When intermetallic Sr2Cu5Ga4 (space group Fmmm) is calculated with r2SCAN, the calculated band gap E_g is 0.00 eV. When the thallium iron oxide Tl2Fe2O7 (space group R-3m) is calculated with r2SCAN+U, the formation energy from the elements is -1.07 eV atom⁻¹. We ran r2SCAN on GeLaPRh2 (space group P4/nmm) and found that its volume-normalized absorption cross section of a small nanosphere in water (400–700 nm) is 18 μm²/μm³ and its volume-normalized absorption cross section of a small nanosphere in water (700–1350 nm) is 6.4 μm²/μm³. When NdPdZn (space group P-62m) is calculated with r2SCAN, the lightness in the CIE L*a*b* color space is 79, the a* value is -2 and the b* value is 7. When the francium lutetium silver iodide Fr2LuAgI6 (space group Fm-3m) is calculated with r2SCAN+SOC, the volume is 43.6 Å³/atom. We ran the study of a defect (r2SCAN+rVV10, along one configuration coordinate) on the point defect C_N in AsNSr2Zn (space group P2_1/m) and found that its total Huang-Rhys (HR) factor of the defect centre is 10.9 and its room-temperature linewidth of the acceptor emission band is 0.335 eV. We ran r2SCAN+rVV10 on hexagonal GaInO3 and found that its shear modulus of elasticity is 83 GPa and its Young modulus is 219 GPa. When the magnesium hafnium oxide MgHfO3 (space group R-3) is calculated with r2SCAN+rVV10, the shear modulus of elasticity is 84 GPa and the Young modulus is 214 GPa. We ran r2SCAN+rVV10 on the cesium manganese tantalum sulfide Cs2MnTaS4 (space group Fddd) and found that its magnetic moment is 0.50 Bohr magnetons per atom. When D019 YMg3 (space group P63/mmc) is calculated with r2SCAN, the Im ε_inter at ħω = 3 eV is 9.4 and the Im ε_inter at ħω = 5 eV is 4.4. When free carriers (electrons) in Ag2HgS4Si (space group Pmn2_1) is calculated with HSE06 + SOC, the thermoelectric power at 900 K and a carrier density of 1e+18 cm⁻³ is -451 μV K⁻¹, the thermoelectric power at 900 K and a carrier density of 1e+19 cm⁻³ is -258 μV K⁻¹ and the thermoelectric power at 900 K and a carrier density of 1e+20 cm⁻³ is -102 μV K⁻¹. We ran r2SCAN on the (100) surface of krauskopfite (BaSi2O4(OH)2·2H2O) (terminated by H (out of OH), with a half-occupied layer of O2H2, H, O (out of OH) and O beneath, from the bulk band edges) and found that its surface electron affinity (EA) is 0.52 eV. When the barium telluride BaTe3 (space group P-42_1m) is calculated with PBEsol, the volume is 33.0 Å³/atom. We ran r2SCAN on intermetallic La2Au4Zn5 (space group Fmmm) (remark: metallic, and in good metals electrons carry most of the heat) and found that its ratio of bulk modulus to shear modulus is 2.69, its P-wave velocity V_P is 3.73 km/s, its transverse wave speed c_T is 1.86 km/s, its average sound velocity is 2.08 km/s, its characteristic Debye temperature Θ is 228 K and its minimum lattice contribution to the thermal conductivity is 0.56 W m⁻¹ K⁻¹. We ran HSE06 on cubic GaLaO3 and found that its calculated min. direct gap is 5.016 eV. When GaLaO3 (orthorhombic perovskite, Pnma) is measured, the band gap is 4.4 eV. We ran r2SCAN on intermetallic ThFe3Co2 (space group P6/mmm) and found that its density is 9.52 g/cm³, its energy above the convex hull of competing phases is 120 meV atom⁻¹, its cohesive energy is 4.94 eV atom⁻¹ and its density of states at the Fermi level is 0.69 per eV per atom. When positive charge carriers (holes) in alpha-GaO4P (space group P3_121) is calculated with r2SCAN + SOC (remark: The holes are so heavy that they may hop rather than move in bands, which the calculation assumes), the thermoelectric power at 600 K and a carrier density of 1e+18 cm⁻³ is 868 μV K⁻¹, the thermoelectric power at 600 K and a carrier density of 1e+19 cm⁻³ is 670 μV K⁻¹, the thermoelectric power at 600 K and a carrier density of 1e+20 cm⁻³ is 471 μV K⁻¹ and the thermoelectric power at 600 K and a carrier density of 1e+21 cm⁻³ is 271 μV K⁻¹. We ran r2SCAN on intermetallic Cu3Ag2 (space group I4/mmm) and found that its volume is 13.8 Å³/atom. When intermetallic CrRu3 (space group Pmm2) is calculated with HSE06 (remark: doubtful: it includes the strain energy of another functional's geometry), the formation energy from the elements is 0.35 eV atom⁻¹. When Mo2RuNi (space group Pmm2) is calculated with PBEsol, the volume is 13.6 Å³/atom. When the iron boride Fe5B2 (space group Cmmm) is calculated with r2SCAN, the density is 7.34 g/cm³, the energy above the convex hull of competing phases is 21 meV atom⁻¹, the cohesive energy is 5.29 eV atom⁻¹ and the density of states at the Fermi level is 0.35 per eV per atom. We ran r2SCAN on Zr4Ga3Al (space group Pmm2) and found that its number of 3p electrons per aluminum atom in filled states is 2.3 and its Al 3p-band center vs. E_F (occupied states) is -2.22 eV. We ran r2SCAN+rVV10 on Sr2Mg2Sb3 (space group C2/m) (at 600 K) and found that its percentage ratio of third-order to harmonic forces under classical thermal sampling is 29, its percent 4-phonon contribution to τ⁻¹ of heat-carrying phonons is 17 and its percentage contribution of tunneling to thermal conductivity is 16. We ran r2SCAN on the (101) surface of zirconium lead carbide Zr3PbC (space group Pnma) and found that its surface energy per unit area is 1.53 J/m2.